Simulation summary

ZrSnS2Te2 [#6], atomically thin sheet, 1 ML by HSE06+D3(BJ) → electronic density of states near the Fermi level (within about 0.2 eV) 0.222 states/eV per atom
Rb2Rh2USe6 [#12] by r²SCAN+rVV10 → splitting between the top valence band and the next same-spin band 0.02 eV